| compound | symmetry | functional | result |
|---|---|---|---|
| quaternary Heusler MnFeCoGa | F-43m | r²SCAN with spin–orbit coupling | orbital magnetic moment of cobalt with spins along [1 −1 1] 0.055 Bohr magnetons; orbital magnetic moment of cobalt with spins along [110] 0.056 Bohr magnetons |
| Ta3Mn2Fe | P4/mmm | r²SCAN with spin–orbit coupling | orbital moment of Mn for c-axis magnetisation -0.007 Bohr magnetons; orbital moment of Fe for c-axis magnetisation 0.047 Bohr magnetons; m_orb(Mn) for M ∥ a -0.005 Bohr magnetons; m_orb(Fe) for M ∥ a 0.033 Bohr magnetons |
| MnNiRhSn | I-4m2 | r²SCAN with spin–orbit coupling | orbital moment of Ni for c-axis magnetisation 0.039 Bohr magnetons; m_orb(Ni) for M ∥ a 0.025 Bohr magnetons |
| Zr8VSn2 | Immm | r²SCAN with spin–orbit coupling | orbital magnetic moment of vanadium with spins along the b axis -0.032 Bohr magnetons; m_orb(V) for M ∥ a -0.030 Bohr magnetons |
| CoPd2Pt5 | I4/mmm | r²SCAN with spin–orbit coupling | cobalt orbital moment m_orb for the [0 1 0.06] spin direction 0.014 Bohr magnetons; palladium orbital moment m_orb for the [0 1 0.06] spin direction 0.000 Bohr magnetons; m_orb(Co) for M ∥ a 0.023 Bohr magnetons; m_orb(Pd) for M ∥ a 0.003 Bohr magnetons |
| Hf5FeZn4 | P4/mmm | r²SCAN with spin–orbit coupling | orbital moment of Fe for c-axis magnetisation 0.048 Bohr magnetons |
| Sc12Co6Sb | Im-3 | r²SCAN with spin–orbit coupling | m_orb(Sc) for M ∥ a -0.002 Bohr magnetons; m_orb(Co) for M ∥ a 0.026 Bohr magnetons |
| NiRu2Pt2 | I4/mmm | r²SCAN with spin–orbit coupling | orbital moment of Ni for c-axis magnetisation 0.039 Bohr magnetons |
| Ti3Fe2Zn3 | P-62m | r²SCAN with spin–orbit coupling | m_orb(Fe) for M ∥ a 0.042 Bohr magnetons |
| Cr4SnTe8 | R-3m | r²SCAN with spin–orbit coupling | orbital moment of Sn for c-axis magnetisation 0.001 Bohr magnetons |
| Hf3Co2Zn3 | P-62m | r²SCAN with spin–orbit coupling | orbital moment of Co for c-axis magnetisation 0.029 Bohr magnetons; m_orb(Co) for M ∥ a 0.046 Bohr magnetons |
| Cr2MnCo | F-43m | r²SCAN with spin–orbit coupling | m_orb(Mn) for M ∥ a 0.006 Bohr magnetons; m_orb(Co) for M ∥ a 0.029 Bohr magnetons |
| Co2NiPd6 | C2/m | r²SCAN with spin–orbit coupling | orbital magnetic moment of cobalt with spins along the b axis 0.085 Bohr magnetons; orbital magnetic moment of nickel with spins along the b axis 0.069 Bohr magnetons |
| MnOs2O8 | P-1 | r²SCAN with spin–orbit coupling | manganese orbital moment m_orb for the [−0.52 1 −0.34] spin direction 0.026 Bohr magnetons; osmium orbital moment m_orb for the [−0.52 1 −0.34] spin direction -0.064 Bohr magnetons; manganese orbital moment m_orb for the [−0.14 −0.05 1] spin direction 0.003 Bohr magnetons; osmium orbital moment m_orb for the [−0.14 −0.05 1] spin direction -0.068 Bohr magnetons |
| CaFeRuB2 | I-4m2 | r²SCAN with spin–orbit coupling | orbital moment of Fe for c-axis magnetisation 0.023 Bohr magnetons; orbital moment of Ru for c-axis magnetisation 0.009 Bohr magnetons; m_orb(Ru) for M ∥ a 0.013 Bohr magnetons |
| MoFeRhPt | I-4m2 | r²SCAN with spin–orbit coupling | m_orb(Pt) for M ∥ a 0.014 Bohr magnetons |
| YMn2Ga2C | P4/mmm | r²SCAN with spin–orbit coupling | orbital moment of C for c-axis magnetisation -0.003 Bohr magnetons; m_orb(C) for M ∥ a 0.000 Bohr magnetons |
| Sc2Co2Al | Cmmm | r²SCAN with spin–orbit coupling | orbital moment of Co for c-axis magnetisation 0.050 Bohr magnetons; orbital magnetic moment of scandium with spins along the b axis -0.004 Bohr magnetons; orbital magnetic moment of cobalt with spins along the b axis 0.056 Bohr magnetons |
| Ti2FeCo3 | R-3m | r²SCAN with spin–orbit coupling | orbital moment of Co for c-axis magnetisation 0.079 Bohr magnetons; m_orb(Fe) for M ∥ a 0.048 Bohr magnetons; m_orb(Co) for M ∥ a 0.077 Bohr magnetons |
| TiVSe2I2 | Imm2 | r²SCAN with spin–orbit coupling | orbital magnetic moment of titanium with spins along the b axis -0.011 Bohr magnetons; orbital magnetic moment of vanadium with spins along the b axis 0.004 Bohr magnetons; m_orb(Ti) for M ∥ a -0.002 Bohr magnetons |
| TiFeCuGa | F-43m | r²SCAN with spin–orbit coupling | orbital moment of Cu for c-axis magnetisation 0.003 Bohr magnetons; m_orb(Cu) for M ∥ a 0.001 Bohr magnetons |
| Fe2RuZnN | P4/mmm | r²SCAN with spin–orbit coupling | orbital moment of N for c-axis magnetisation -0.002 Bohr magnetons; m_orb(N) for M ∥ a 0.000 Bohr magnetons |
| Ta2MoFe | P4/mmm | r²SCAN with spin–orbit coupling | orbital moment of Fe for c-axis magnetisation 0.050 Bohr magnetons; m_orb(Fe) for M ∥ a 0.044 Bohr magnetons |
| Nb2Mn3Pt | R-3m | r²SCAN with spin–orbit coupling | m_orb(Nb) for M ∥ a -0.001 Bohr magnetons; m_orb(Mn) for M ∥ a 0.026 Bohr magnetons |
| Hf2Fe | Fd-3m | r²SCAN with spin–orbit coupling | orbital moment of Fe for c-axis magnetisation 0.041 Bohr magnetons; orbital magnetic moment of iron with spins along [110] 0.033 Bohr magnetons |
| ZrCoGe | P4/nmm | r²SCAN with spin–orbit coupling | orbital moment of Zr for c-axis magnetisation -0.003 Bohr magnetons; orbital moment of Co for c-axis magnetisation 0.043 Bohr magnetons; m_orb(Co) for M ∥ a 0.038 Bohr magnetons |
| CrMnRu2 | Amm2 | r²SCAN with spin–orbit coupling | manganese orbital moment m_orb for the [0 1 −0.06] spin direction 0.027 Bohr magnetons |
| CsK2CrO4 | I-42m | r²SCAN with spin–orbit coupling | orbital moment of Cr for c-axis magnetisation -0.002 Bohr magnetons; m_orb(Cr) for M ∥ a -0.019 Bohr magnetons |
| Co2Pd8Pt | C2/m | r²SCAN with spin–orbit coupling | orbital magnetic moment of cobalt with spins along the b axis 0.080 Bohr magnetons; orbital magnetic moment of platinum with spins along the b axis 0.125 Bohr magnetons |
| VCr2C2 | Cmcm | r²SCAN with spin–orbit coupling | orbital moment of Cr for c-axis magnetisation -0.012 Bohr magnetons |
| Mg3VO4 | Cmmm | r²SCAN with spin–orbit coupling | orbital magnetic moment of vanadium with spins along the b axis -0.021 Bohr magnetons; m_orb(V) for M ∥ a -0.022 Bohr magnetons |
| CuMn(SeO4)2 | C2/m | r²SCAN with spin–orbit coupling | copper orbital moment m_orb for the [0.03 −0.11 1] spin direction 0.031 Bohr magnetons; copper orbital moment m_orb for the [0.02 1 0.09] spin direction 0.030 Bohr magnetons |